According to r2SCAN, rhombohedral ScAuO₂ (R-3m, #166) has a conventional cell volume (hexagonal axes) of 165.6 Å³ and a number of formula units Z of 3.

At the PBEsol level, FeZn12 (Im-3) shows a conventional cell volume (26 atoms) of 367.4 Å³.

According to PET-MAD-S 1.6 (machine-learned potential), InGa4P5 (Cm) has a unit cell volume of 424.6 Å³ and a number of atoms in the cell of 20.

According to r2SCAN, tetragonal Ta₃HfC₄ (P4/mmm, #123) has a volume of the conventional unit cell of 91.23 Å³, a number of formula units Z of 1 and a volume per atom of 11.40 Å³.

At the optPBE-vdW level, rhombohedral SnTiZn₂O₆ (R3, #146) shows a volume of the conventional unit cell (hexagonal axes) of 336.4 Å³, a number of atoms in the cell of 30 and a volume per atom of 11.21 Å³.

At the PBEsol level, tetragonal GaInLa₆ (P4/mmm, #123) shows a cell volume V of 235.8 Å³ and a number of formula units Z of 1.

According to PBE, tetragonal Ge₅Sn (I-4m2, #119) has a cell volume V of 310.8 Å³ and a number of atoms in the cell of 12.

At the PBE level, rhombohedral NbScTe₃ (R-3, #148) shows a unit cell volume (hexagonal axes, 30 atoms) of 821.7 Å³.

According to PBE, tetragonal ZrSrO₃ has a unit cell volume of 282.4 Å³ and a number of atoms in the cell of 20.

At the PET-MAD-S 1.6+D3(BJ) (machine-learned potential) level, δ-GaSe (P63mc) shows a cell volume (Z = 8) of 390.3 Å³.

According to PBE+U, tetragonal TiBaO₃ (P4mm, #99) (remark: doubtful) has a cell volume V (5 atoms) of 67.14 Å³.

According to r2SCAN+rVV10, monoclinic CrFeAgO₅ (C2/c, #15) has a cell volume V (Z = 4) of 381.4 Å³ and a volume per atom of 11.92 Å³.